formula; space group; theory; D(E) averaged from about 0.2 eV below to about 0.2 eV above EF [states/eV per atom]
orthorhombic Ta₅Ru; Cmmm; DFT-PBEsol; 0.751